Q: What does DFT (r2SCAN) give for the 119Sn Mössbauer spectrum of F6 Sn1 Sr1 V1 in P-31c, No. 163?
A: The tin isomer shift referenced to SnO2 or CaSnO3 is 4.53 mm/s, the electric quadrupole splitting at the tin nucleus is -0.21 mm/s, the Sn-site V_zz is 2.51 ×10²¹ V/m² and the EFG asymmetry parameter η at the Sn site is 0.00.

Task: estimate the DFT (r2SCAN) result for the 119Sn Mössbauer spectrum of Al2 Ir1 Pd1 Sn2 Y3 in Amm2, No. 38.
Answer: tin isomer shift referenced to SnO2 or CaSnO3 1.80 mm/s, electric quadrupole splitting at the tin nucleus 1.18 mm/s, Sn-site V_zz -13.9 ×10²¹ V/m² and EFG asymmetry parameter η at the Sn site 0.37

Q: What does DFT (r2SCAN) give for the 119Sn Mössbauer spectrum of Ag1 Se7 Sn1 Y3 in P63, No. 173?
A: The tin isomer shift referenced to SnO2 or CaSnO3 is 1.66 mm/s, the electric quadrupole splitting at the tin nucleus is 0.21 mm/s, the Sn-site V_zz is -2.58 ×10²¹ V/m² and the EFG asymmetry parameter η at the Sn site is 0.00.

Task: estimate the DFT (r2SCAN) result for the 119Sn Mössbauer spectrum of Ca1 F6 Fe1 Sn1 in P42nm, No. 102.
Answer: tin isomer shift referenced to SnO2 or CaSnO3 4.25 mm/s, electric quadrupole splitting at the tin nucleus 0.78 mm/s, Sn-site V_zz -8.89 ×10²¹ V/m² and EFG asymmetry parameter η at the Sn site 0.59

Q: What does DFT (r2SCAN) give for the 119Sn Mössbauer spectrum of S8 Sn1 Zr4 in R-3m, No. 166?
A: The tin isomer shift referenced to SnO2 or CaSnO3 is 3.91 mm/s, the electric quadrupole splitting at the tin nucleus is 0.20 mm/s, the Sn-site V_zz is -2.40 ×10²¹ V/m² and the EFG asymmetry parameter η at the Sn site is 0.00.

Task: estimate the r²SCAN+rVV10 result for the 119Sn Mössbauer spectrum of SnAs4S7 in P21/m.
Answer: tin isomer shift referenced to SnO2 or CaSnO3 3.47 mm/s, electric quadrupole splitting at the tin nucleus 0.61 mm/s, Sn-site V_zz -7.37 ×10²¹ V/m² and EFG asymmetry parameter η at the Sn site 0.03

Task: estimate the DFT (r2SCAN) result for the 119Sn Mössbauer spectrum of Cr1 F4 Sn1 in C2/c, No. 15.
Answer: tin isomer shift referenced to SnO2 or CaSnO3 4.64 mm/s, electric quadrupole splitting at the tin nucleus 0.21 mm/s, Sn-site V_zz -2.30 ×10²¹ V/m² and EFG asymmetry parameter η at the Sn site 0.79

Task: estimate the DFT (r2SCAN) result for the 119Sn Mössbauer spectrum of Ca1 Ni3 Sn2 in P63/mmc, No. 194.
Answer: tin isomer shift referenced to SnO2 or CaSnO3 1.74 mm/s, electric quadrupole splitting at the tin nucleus -0.35 mm/s, Sn-site V_zz 4.23 ×10²¹ V/m² and EFG asymmetry parameter η at the Sn site 0.00

Q: What does DFT (r2SCAN) give for the 119Sn Mössbauer spectrum of FePt6Sn in P4/mmm?
A: The tin isomer shift referenced to SnO2 or CaSnO3 is 1.42 mm/s, the electric quadrupole splitting at the tin nucleus is -0.20 mm/s, the Sn-site V_zz is 2.43 ×10²¹ V/m² and the EFG asymmetry parameter η at the Sn site is 0.09.

Task: estimate the DFT (r2SCAN) result for the 119Sn Mössbauer spectrum of Mn1 O6 Sc2 Sn1 in R3, No. 146.
Answer: tin isomer shift referenced to SnO2 or CaSnO3 0.22 mm/s, electric quadrupole splitting at the tin nucleus -0.23 mm/s, Sn-site V_zz 2.76 ×10²¹ V/m² and EFG asymmetry parameter η at the Sn site 0.00

Q: What does DFT (r2SCAN) give for the 119Sn Mössbauer spectrum of S1 Sn1 Ti2 in R3m, No. 160?
A: The tin isomer shift referenced to SnO2 or CaSnO3 is 2.00 mm/s, the electric quadrupole splitting at the tin nucleus is 1.78 mm/s, the Sn-site V_zz is -21.5 ×10²¹ V/m² and the EFG asymmetry parameter η at the Sn site is 0.00.

Task: estimate the DFT (r2SCAN) result for the 119Sn Mössbauer spectrum of Ir2 Sn2 Zn3 in P63/mmc, No. 194.
Answer: tin isomer shift referenced to SnO2 or CaSnO3 1.63 mm/s, electric quadrupole splitting at the tin nucleus 0.22 mm/s, Sn-site V_zz -2.61 ×10²¹ V/m² and EFG asymmetry parameter η at the Sn site 0.00